Simulation summary

Compound  Space group  Case  Functional  Remark  Result
Ni$_2$Pt$_3$Co$_2$  I4mm, No. 107  +2.4% uniaxial deformation along [110], cell otherwise fixed  SOGGA  -  density of states within about 0.2 eV of the Fermi energy 1.216 states/eV per atom; spin polarization ratio near the Fermi energy -63.76 %; maximum spin magnetic moment on a single atom 1.982 μ_B
PbCoRuO$_6$  P312, No. 149  -  DFT (PBEsol)  -  density of states within about 0.2 eV of the Fermi energy 0.410 states/eV per atom; spin polarization ratio near the Fermi energy 44.20 %; polycrystalline shear modulus in the Voigt-Reuss-Hill approximation 51.34 GPa; VRH-averaged elastic modulus E 129.3 GPa; elastic constant C$_{11}$ 236.7 GPa; elastic constant C$_{12}$ 107.8 GPa
IrNi$_3$Ta$_2$  R-3m, No. 166  in the Ta$_2$CoNi$_3$ lattice  hybrid DFT (HSE06)  -  density of states within about 0.2 eV of the Fermi energy 0.710 states/eV per atom
NiPt$_2$Ru$_3$  P4/mmm, No. 123  +0.75% biaxial strain parallel to (100)  DFT (r2SCAN)  -  density of states within about 0.2 eV of the Fermi energy 1.216 states/eV per atom; E$_{strained}$ − E$_{unstrained}$ 2.416 meV/atom; ⟨σ$_∥$⟩ (tension positive) 3.703 GPa
Au$_4$Zr  I4/m, No. 87  -  hybrid DFT (HSE06)  -  density of states within about 0.2 eV of the Fermi energy 0.262 states/eV per atom
AlIr$_2$HfY  I-4m2, No. 119  -  r2SCAN+rVV10  -  density of states within about 0.2 eV of the Fermi energy 0.644 states/eV per atom
Sn2GePb5  Cmm2  +1% biaxial strain in the (001) plane  hybrid DFT (HSE06)  -  density of states within about 0.2 eV of the Fermi energy 0.147 states/eV per atom; E$_{strained}$ − E$_{unstrained}$ 1.092 meV/atom; ⟨σ$_∥$⟩ (tension positive) 0.477 GPa
MoNb$_2$Se$_4$Te$_2$  P3m1, No. 156  -1.5% uniaxial deformation along [1-100], cell otherwise fixed  rev-vdW-DF2  -  density of states within about 0.2 eV of the Fermi energy 0.799 states/eV per atom; E$_{strained}$ − E$_{unstrained}$ 2.416 meV/atom; uniaxial normal stress (compression negative) -1.893 GPa
ZrNbSi2Bi2  P4mm  -1.2% uniaxial strain along [001]  DFT (r2SCAN)  doubtful  density of states within about 0.2 eV of the Fermi energy 0.312 states/eV per atom
AlMo$_5$Nb$_6$  Immm, No. 71  (001) face, 20.3 Å thick film  optPBE-vdW  -  density of states within about 0.2 eV of the Fermi energy 0.809 states/eV per atom
CuAgPtFe  I-4m2, No. 119  -  vdW-DF2  -  density of states within about 0.2 eV of the Fermi energy 0.828 states/eV per atom; mean magnitude of the group velocity on the Fermi surface 2.625 10⁵ m/s; spin polarization ratio near the Fermi energy -66.12 %; maximum spin magnetic moment on a single atom 3.009 μ_B
ZrLaN$_2$  R-3m, No. 166  -  r2SCAN+D3(BJ)+SOC  -  density of states within about 0.2 eV of the Fermi energy 0.261 states/eV per atom; mean magnitude of the group velocity on the Fermi surface 7.442 10⁵ m/s
GaPt$_6$Ge  I-42m, No. 121  -1.6% biaxial strain parallel to (001)  DFT (PBEsol)  -  density of states within about 0.2 eV of the Fermi energy 0.573 states/eV per atom; E$_{strained}$ − E$_{unstrained}$ 6.154 meV/atom; ⟨σ$_∥$⟩ (tension positive) -3.999 GPa
VHfSe$_3$Te  P3m1, No. 156  -  rVV10  -  density of states within about 0.2 eV of the Fermi energy 0.464 states/eV per atom; spin polarization ratio near the Fermi energy 74.04 %; polycrystalline shear modulus in the Voigt-Reuss-Hill approximation 18.86 GPa; VRH-averaged elastic modulus E 47.88 GPa; elastic constant C$_{11}$ 87.74 GPa; elastic constant C$_{12}$ 34.19 GPa
Ti3Ru  Fm-3m  at 2.5 GPa  DFT (PBEsol)  -  density of states within about 0.2 eV of the Fermi energy 1.736 states/eV per atom; mean magnitude of the group velocity on the Fermi surface 3.166 10⁵ m/s; maximum spin magnetic moment on a single atom 0.000 μ_B; spin polarization ratio near the Fermi energy -9.96 %
Au$_2$PdTa$_3$  P4/mmm, No. 123  in the Ta$_3$PdPt$_2$ lattice  DFT (r2SCAN)  -  density of states within about 0.2 eV of the Fermi energy 0.581 states/eV per atom